First-principles data

SevenNet-0+D3(BJ) (machine-learned potential) gives Na2SO4-V a volume of the unit cell of 701.7 Å³ and a number of atoms in the cell of 56.
GGA-PBEsol predicts that ordered AlAs0.2Sb0.8 (space group R3m) has a volume of the unit cell (hexagonal axes) of 840.6 Å³, a number of atoms in the cell of 30 and a volume per atom of 28.02 Å³.
r2SCAN+rVV10 predicts that Ca3ThN3 (space group Pm-3m) has a volume of the unit cell of 127.0 Å³, a number of atoms in the cell of 7 and a volume per atom of 18.15 Å³.
r²SCAN gives TlCoO2 (space group R32) a volume of the unit cell (hexagonal axes) of 371.5 Å³, a number of atoms in the cell of 24 and a volume per atom of 15.48 Å³.
mBEEF gives AuSbO4 (space group I-4) a volume of the unit cell of 189.0 Å³ and a number of formula units Z of 2.
PET-OMat-S (machine-learned potential) gives La2Lu2Co2Sn5 (space group Cm) a volume of the unit cell (Z = 2) of 539.9 Å³.
SevenNet-l3i5 (machine-learned potential) predicts that Na4Zn4AsPSb2 (space group I4mm) has a volume of the unit cell of 538.7 Å³ and a number of formula units Z of 2.
MACE-MPA-0 (machine-learned potential) gives InGaSe3 (space group R32) a volume of the unit cell (hexagonal axes) of 729.6 Å³ and a number of atoms in the cell of 30.
PET-MAD-S 1.6 (machine-learned potential) gives In2S3 (space group R-3c) a volume of the unit cell (hexagonal axes, Z = 6) of 667.4 Å³.
r²SCAN gives CuSnAlAs2 (space group Pmmm) a volume of the unit cell of 112.6 Å³ and a number of atoms in the cell of 5.
r2SCAN+rVV10 gives IrPSe (space group P213) a volume of the unit cell (Z = 4) of 196.6 Å³.
HSE06 predicts that Ag2Cd2P3S9 (space group C2) has a volume of the unit cell (64 atoms) of 1553 Å³.
r2SCAN+rVV10 predicts that Ag2Ga2Te3S (space group C2) has a volume of the unit cell of 441.9 Å³, a number of atoms in the cell of 16 and a volume per atom of 27.62 Å³.
GGA-PBE predicts that Ba2PbSn3O9 (space group P4/mmm) has a volume of the unit cell (15 atoms) of 216.2 Å³ and a volume per atom of 14.41 Å³.
r²SCAN predicts that Ca3Zn2Ge3 (space group Cmcm) has a volume of the unit cell of 686.7 Å³ and a number of formula units Z of 4.
r²SCAN gives PbS2 (space group P42/mnm) a volume of the unit cell of 160.2 Å³ and a number of formula units Z of 2.
r²SCAN gives Ca2MgNi4As3 (space group P-4m2) a volume of the unit cell (10 atoms) of 162.6 Å³.
r2SCAN+rVV10 predicts that HfTe5 (space group Cmcm) has a volume of the unit cell (24 atoms) of 807.1 Å³.
r²SCAN predicts that Na2Y2SnS6 (space group C2/m) has a volume of the unit cell of 531.1 Å³, a number of formula units Z of 2 and a volume per atom of 24.14 Å³.
HISS predicts that Ni2CuAl (space group P4/mmm) has a volume of the unit cell of 44.68 Å³ and a number of atoms in the cell of 4.
r²SCAN gives Nb3Au (space group Pm-3n) a volume of the unit cell (8 atoms) of 142.1 Å³.
r2SCAN+D3(BJ) predicts that Li2PtBr6 (space group P-31m) has a volume of the unit cell of 230.2 Å³, a number of formula units Z of 1 and a volume per atom of 25.58 Å³.
GGA-PBEsol predicts that LaNiCu2 (space group R3m) has a volume of the unit cell (hexagonal axes, Z = 3) of 208.9 Å³.
r2SCAN+rVV10 predicts that K4HgP2 (space group R-3m) has a volume of the unit cell (hexagonal axes, Z = 3) of 734.2 Å³.
r2SCAN+rVV10 predicts that MgBeC (space group P4/nmm) has a volume of the unit cell (6 atoms) of 59.10 Å³ and a volume per atom of 9.850 Å³.
r²SCAN gives Dy4Hg (space group R-3m) a volume of the unit cell (hexagonal axes, Z = 3) of 429.4 Å³.
GGA-PBEsol gives MgCd3Sn2O6 (space group P3m1) a volume of the unit cell of 196.5 Å³, a number of formula units Z of 1 and a volume per atom of 16.37 Å³.
r²SCAN gives Fe3Co4Si (space group I4/mmm) a volume of the unit cell of 179.7 Å³ and a number of formula units Z of 2.
PBEsol+D3(BJ) gives CdZnCl4 (space group C2/m) a volume of the unit cell of 256.3 Å³ and a number of atoms in the cell of 12.
GGA-PBEsol predicts that Al2B3As5 (space group R3m) has a volume of the unit cell (hexagonal axes, 30 atoms) of 514.9 Å³.
PET-OMat-S (machine-learned potential) gives FeNiB2 (space group Amm2) a volume of the unit cell of 63.60 Å³ and a number of atoms in the cell of 8.
BEEF-vdW gives In2Ga2S3Se (space group R3m) a volume of the unit cell (hexagonal axes, 24 atoms) of 658.3 Å³.